trigonal AgC2N3 (space group P3121), +6.75% shear strain between [0001] and [11-20] by HSE06 => calculated Eg (direct) 4.570 eV
Li₂SiS₃ (space group Imm2) by HSE06 => calculated Eg (direct) 2.664 eV